Within r²SCAN, Na7O2I3 (space group I4/mmm) is found to have a unit cell volume (24 atoms) of 547.2 Å³.

Within r²SCAN+rVV10, CsKSi2 (space group C2/c) is found to have a volume of the conventional unit cell of 1120 Å³ and a number of atoms in the cell of 32.

Within r²SCAN+rVV10, NaBiTe2 (space group R-3m) is found to have a cell volume (hexagonal axes) of 387.2 Å³ and a number of atoms in the cell of 12.

Within PBEsol, Sr2CdGe2OS6 (space group P-421m) is found to have a volume of the conventional unit cell (Z = 2) of 565.7 Å³.

ScInAlN3 (space group P3m1) was studied in MACE-MPA-0 (machine-learned potential), where its volume of the unit cell equals 65.92 Å³, its number of atoms in the cell equals 6 and its volume per atom equals 10.99 Å³.

Within PBEsol, YAu (space group P2_1/m) is found to have a cell volume of 92.20 Å³ and a number of formula units Z of 2.

Ba3SrTa2O9 (space group P-3m1) was studied in r²SCAN, where its volume of the unit cell equals 234.0 Å³, its number of formula units Z equals 1 and its volume per atom equals 15.60 Å³.

Within r²SCAN+rVV10, PtOF2 (space group C2/m) is found to have a unit cell volume of 393.9 Å³ and a number of formula units Z of 8.